First-principles data

orthorhombic YScHf<sub>2</sub>N<sub>4</sub> (space group Imma) by r2SCAN -> states at the Fermi level 0.21 per eV per atom
tetragonal Ba<sub>2</sub>Ti<sub>5</sub>O<sub>9</sub> (space group P4/mmm) by PBEsol+DMFT at 600 K, paramagnetic -> mass enhancement by DMFT 1.33, electronic heat capacity coefficient γ by DMFT, per formula unit 26.3 mJ/(mol K²), instantaneous local moment by DMFT 1.471 μB, lasting local moment by DMFT 0.27 μB, paramagnet's gap by DMFT 0.0 eV
CaRu3B2 (space group P6/mmm), 99Ru Mössbauer spectrum by r2SCAN -> isomer shift against Ru metal (Ru) -0.18 mm/s, quadrupole coupling (Ru) 0.73 mm/s, field gradient Vzz (Ru) 9.42 ×10²¹ V/m², field gradient's asymmetry (Ru) 0.90
Ti<sub>28.5</sub>Al<sub>5.8</sub>O<sub>65.7</sub> glass by r2SCAN+rVV10 (remark: a learned potential made the glass) -> mean Born charge (Al) 3.35 e, mean Born charge (O) -2.55 e, mean Born charge (Ti) 5.18 e
monoclinic C<sub>6</sub>H<sub>11</sub>Cl<sub>3</sub>O<sub>2</sub> (space group P2<sub>1</sub>) by r2SCAN+rVV10 -> distance to the next valence band 0.00 eV
hexagonal CrV<sub>4</sub>S<sub>8</sub> (space group P6<sub>3</sub>/mmc) by r2SCAN -> formation energy -1.12 eV per atom
trigonal TiAl<sub>4</sub>C<sub>4</sub> (space group P-3m1) by r2SCAN -> root-mean-square Fermi velocity 2.42 10⁵ m/s, plasma frequency along a 1.66 eV, plasma frequency along b 1.66 eV, plasma frequency along c 1.23 eV
monoclinic Sr<sub>2</sub>Zr<sub>3</sub>O<sub>8</sub> (space group C2/m), Nb<sub>Zr</sub> center, site 4h at 0 0.26 0.5 by HSE06 (remark: further charges may be stable) -> transition level above valence band (+1/0) 4.06 eV, transition level below conduction band (+1/0) 1.44 eV, transition level above valence band (0/-1) 4.79 eV, transition level below conduction band (0/-1) 0.72 eV